Simulation summary

* hexagonal CdS(10$\bar{1}$0)/monoclinic Lu$_2$SiO$_5$(10$\bar{1}$): r2SCAN+rVV10 with HSE06 band edges barrier height for holes going from CdS to Lu$_2$SiO$_5$ 1.90 eV, barrier height for electrons going from Lu$_2$SiO$_5$ to CdS -2.43 eV
* cubic NaH(100)/cubic Sc$_2$O$_3$(100): r2SCAN+rVV10 with HSE06 band edges barrier height for holes going from NaH to Sc$_2$O$_3$ 0.932 eV, barrier height for electrons going from Sc$_2$O$_3$ to NaH 0.142 eV